Simulation summary

1. V$_{2}$NbMoTe$_{8}$ (vanadium niobium molybdenum telluride) in Pmm2: r²SCAN+rVV10 (remark: doubtful) unit-cell volume 313.9 Å³, number of formula units Z 1